Simulation summary

At the r²SCAN level, tetragonal Ca4Fe2Al2O11 (space group I4/m, #87) shows a total magnetic moment of 0.00 μB per formula unit.
At the r2SCAN+rVV10 level, double perovskite Cs2AgAsCl6 (space group Fm-3m) shows a total magnetic moment of 0.00 μB per formula unit.
According to r²SCAN, zircon-type YVO4 has a total magnetic moment of 0.00 μB per formula unit.
According to LDA, tetragonal NiFe (space group P4/mmm, #123) has a total magnetic moment of 2.79 μB per formula unit.
According to GGA-PBEsol, LuTaO4 (space group P21) has a total magnetic moment of 0.00 μB per formula unit.
At the r2SCAN+rVV10 level, BaCd2Zn2Se4S (space group P-4m2) shows a total magnetic moment of 0.00 μB per formula unit.
At the r²SCAN level, Rb2Fe2ZnO4 (space group C2/c) shows a total magnetic moment of 0.01 μB per formula unit.
At the GGA-PBE level, orthorhombic LaPt (space group Cmcm, #63) shows a total magnetic moment of 0.00 μB per formula unit.
According to r²SCAN, monoclinic Zr2Mo2C3 (space group C2/m, #12) has a total magnetic moment of 0.00 μB per formula unit.
According to r2SCAN+rVV10, orthorhombic Mg2PdAgGeSb (space group I2_12_12_1, #24) has a total magnetic moment of 0.00 μB per formula unit.
At the r2SCAN+U level, Fr2Fe2U3O13 (space group R-3m) shows a total magnetic moment of 0.00 μB per formula unit.
According to r2SCAN+rVV10, orthorhombic NdSI (space group Pca2_1, #29) (remark: 4f moments left out) has a total magnetic moment of 0.00 μB per formula unit.
According to r2SCAN+rVV10, orthorhombic Ge5Se2 (space group Cmmm, #65) has a total magnetic moment of 0.00 μB per formula unit.
According to LDA, trigonal MnPd2O6 (space group P-31m, #162) has a total magnetic moment of 3.00 μB per formula unit.
At the r2SCAN+rVV10 level, MgSnSe (space group P3m1) shows a total magnetic moment of 0.00 μB per formula unit.
According to r²SCAN, hexagonal La3CuGeSe7 (space group P6_3, #173) has a total magnetic moment of 0.00 μB per formula unit.